Simulation summary

[hybrid DFT (HSE06)] orthorhombic CdInPS in Pmn2₁: volume of the conventional unit cell = 204.9 Å³, number of atoms in the cell = 8
[r2SCAN+U] Bi2CrRhO6 in R3: volume of the conventional unit cell (hexagonal axes, 30 atoms) = 366.3 Å³
[DFT (r2SCAN)] tetragonal Zr₂TiGa in P4/mmm: volume of the conventional unit cell = 78.24 Å³, number of atoms in the cell = 4, volume per atom = 19.56 Å³
[MS-B86bl] cubic Sc₆MnGeN in F-43m (remark: doubtful): volume of the conventional unit cell = 702.9 Å³, number of formula units Z = 4, volume per atom = 19.52 Å³
[DFT (r2SCAN)] tetragonal ScAuAg in P4/mmm: volume of the conventional unit cell = 110.3 Å³, number of atoms in the cell = 6
[N12] Ta3VC2 in Pm: volume of the conventional unit cell (Z = 1) = 76.94 Å³
[SevenNet-0 (machine-learned potential)] monoclinic K₂PbTiTe₄ in P2/m: volume of the conventional unit cell (Z = 1) = 281.2 Å³, volume per atom = 35.15 Å³
[r2SCAN+U] RbZrVF7 in Cmcm: volume of the conventional unit cell (40 atoms) = 607.2 Å³
[WC] cubic Tl₃TaSe₄ in I-43m: volume of the conventional unit cell = 473.4 Å³, number of atoms in the cell = 16, volume per atom = 29.58 Å³
[MACE-MPA-0 (machine-learned potential)] tetragonal RuRh₂Pd in P4/mmm: volume of the conventional unit cell = 57.40 Å³, number of atoms in the cell = 4
[DFT-PBEsol] LiAlF4 in P-43m: volume of the conventional unit cell (6 atoms) = 70.81 Å³, volume per atom = 11.80 Å³
[DFT-PBE] monoclinic KZr₂Se₄ in P2/m: volume of the conventional unit cell (Z = 1) = 204.3 Å³
[PBE+D4] 4H-SiC: volume of the conventional unit cell = 82.36 Å³, number of formula units Z = 4
[TM] orthorhombic Sc₄O in Cmce: volume of the conventional unit cell = 384.0 Å³, number of formula units Z = 4
[DFT (r2SCAN)] CuSbS2 in Cc: volume of the conventional unit cell (32 atoms) = 689.9 Å³
[PBE+D3(BJ)] cubic Tl₃Ag in Fm-3m: volume of the conventional unit cell = 421.2 Å³, number of atoms in the cell = 16, volume per atom = 26.33 Å³